First-principles data

We ran r2SCAN, for its lowest face on D019 Ti$_{3}$Ga (No. 194) and found that its surface energy γ is 2.03 J/m2 and its electron work function is 4.10 eV.